At the r²SCAN+U+rVV10 level, CaAg2MnBr6 (space group R-3) shows an ab-plane hole mass of 4.0 m_0 and an effective hole mass along the crystallographic c axis of 16 m_0.

According to DFT (r2SCAN), SrTmIO6 (space group P-31c) has an ab-plane hole mass of 4.5 m_0 and an effective hole mass along the crystallographic c axis of 9.1 m_0.

At the r²SCAN+rVV10 level, Ba2SrBi2 (space group Ibam) shows a hole effective mass along b of 0.25 m_0, an effective hole mass along the crystallographic c axis of 0.36 m_0 and an effective hole mass parallel to a of 1.9 m_0.

According to r²SCAN+U, Co₂Nd₅O₁₂ (space group P1, No. 1) has a hole effective mass at 6° from the a axis of 4.3 m_0, a hole effective mass at 7° from the normal to the ab plane of 11 m_0 and a hole effective mass at 13° from the normal to the ac plane of 13 m_0.

At the r²SCAN+rVV10 level, C₃₀H₁₈N₄O₆ (space group P1, No. 1) shows an effective mass of holes at an angle of 3° to [111] of 18 m_0.

According to r²SCAN+rVV10, RbTmS2 (space group R-3m) has an ab-plane hole mass of 0.60 m_0 and an effective hole mass along the crystallographic c axis of 4.6 m_0.

At the r²SCAN+rVV10 level, Ra3Ti2S7 (space group I4/mmm) shows an ab-plane hole mass of 0.57 m_0 and an effective hole mass along the crystallographic c axis of 15 m_0.

According to r²SCAN+rVV10, C₂N₂NiS₂ (space group C2/m, No. 12) has a hole effective mass along b of 0.49 m_0 and an effective hole mass parallel to a of 1.7 m_0.

According to r²SCAN+rVV10, GdSb₃Sr₃ (space group Cc, No. 9) has a hole effective mass at 11° from the a axis of 0.32 m_0, a hole effective mass along b of 0.37 m_0 and a hole effective mass at 11° from the normal to the ab plane of 0.39 m_0.

According to r²SCAN+rVV10, H₄I₅Np (space group P1, No. 1) has a mh* (11° from b) of 8.8 m_0 and an effective mass of holes at an angle of 20° to [101] of 25 m_0.

According to r²SCAN+rVV10, CCl₂GdSc (space group P3m1, No. 156) has an ab-plane hole mass of 1.6 m_0 and an effective hole mass along the crystallographic c axis of 36 m_0.

At the r²SCAN+U level, CaLaTi2O6 (space group Pc) shows a hole effective mass at 14 degrees from the crystallographic c direction of 1.5 m_0, a hole effective mass at 14° from the a* axis of 3.8 m_0 and a hole effective mass along b of 5.2 m_0.

According to r²SCAN+rVV10, C₁₄H₁₁LiO₄ (space group P1̄, No. 2) has a hole effective mass at 4° from the a axis of 1.6 m_0, a hole effective mass at 14° from the normal to the ac plane of 6.2 m_0 and a hole effective mass at 14 degrees from the crystallographic c direction of 12 m_0.

At the DFT (r2SCAN) level, CeHP (space group P6₃/mmc, No. 194) shows an ab-plane hole mass of 1.6 m_0 and an effective hole mass along the crystallographic c axis of 0.63 m_0.

According to DFT (r2SCAN), RbOsF8 (space group P4/nmm) has an effective hole mass along the crystallographic c axis of 47 m_0.

At the r²SCAN+rVV10 level, C₁₆H₁₅BrN₂S₂ (space group P1̄, No. 2) shows an effective mass of holes at an angle of 8° to [11̄0] of 2.7 m_0, an effective mass of holes at an angle of 26° to [110] of 3.5 m_0 and a hole effective mass at 20 degrees from the crystallographic c direction of 13 m_0.

According to r²SCAN+U, B₃LaNiO₇ (space group Cmme, No. 67) has an effective hole mass parallel to a of 8.3 m_0 and an effective hole mass along the crystallographic c axis of 11 m_0.

At the r²SCAN+U+rVV10 level, C₅IMnO₅ (space group Cmcm, No. 63) shows an effective hole mass parallel to a of 5.1 m_0, a hole effective mass along b of 12 m_0 and an effective hole mass along the crystallographic c axis of 48 m_0.

At the DFT (r2SCAN) level, InLi₂S₄Sb (space group P2/m, No. 10) shows a hole effective mass along b of 0.40 m_0, an effective mass of holes at an angle of 14° to [101] of 0.55 m_0 and an effective mass of holes at an angle of 14° to [101̄] of 2.1 m_0.

At the r²SCAN+rVV10 level, Rb2BiUTe4 (space group P2/m) shows a hole effective mass along b of 1.6 m_0.

At the DFT (r2SCAN) level, SrCa2ZnF8 (space group P2/m) shows a hole effective mass at 10° from the normal to the ab plane of 19 m_0, a hole effective mass at 10° from the a axis of 34 m_0 and a hole effective mass along b of 45 m_0.

According to r²SCAN+rVV10, AlCuTe₂ (space group Pm, No. 6) has a hole effective mass along b of 0.17 m_0, a hole effective mass at 3 degrees from the crystallographic c direction of 0.85 m_0 and a hole effective mass at 3° from the a* axis of 3.2 m_0.

At the r²SCAN+U+rVV10 level, Cl₆MnZr (space group R3̄, No. 148) shows an ab-plane hole mass of 3.7 m_0 and an effective hole mass along the crystallographic c axis of 18 m_0.

At the DFT (r2SCAN) level, CuLa₂O₆Rh (space group R3̄, No. 148) shows an ab-plane hole mass of 1.5 m_0 and an effective hole mass along the crystallographic c axis of 2.0 m_0.

According to DFT (r2SCAN), Cs₃H₅Ni (space group P4/mbm, No. 127) has an ab-plane hole mass of 15 m_0 and an effective hole mass along the crystallographic c axis of 8.6 m_0.

At the r²SCAN+U level, KU(PO4)2 (space group R-3) shows an ab-plane hole mass of 49 m_0.

At the DFT (r2SCAN) level, HfS (space group I41md) shows an ab-plane hole mass of 0.10 m_0 and an effective hole mass along the crystallographic c axis of 0.37 m_0.

At the DFT (r2SCAN) level, nitratine (NNaO₃) (space group R3̄c, No. 167) shows an ab-plane hole mass of 5.8 m_0.

According to DFT (r2SCAN), GeK₂O₁₂Te₃ (space group R3̄m, No. 166) has an ab-plane hole mass of 4.2 m_0 and an effective hole mass along the crystallographic c axis of 2.2 m_0.

According to DFT (r2SCAN), Cs3TiF8 (space group Cmcm) has an effective hole mass along the crystallographic c axis of 6.2 m_0.

According to DFT (r2SCAN), As₄Ca₃Ge₂ (space group P2₁/c, No. 14) has an effective mass of holes at an angle of 12° to [101] of 0.44 m_0, a hole effective mass along b of 0.54 m_0 and an effective mass of holes at an angle of 12° to [101̄] of 1.0 m_0.

At the DFT (r2SCAN) level, ordered Sr₀.₅Ca₀.₅RuO₄ (space group P3̄m1, No. 164) shows an ab-plane hole mass of 7.2 m_0 and an effective hole mass along the crystallographic c axis of 21 m_0.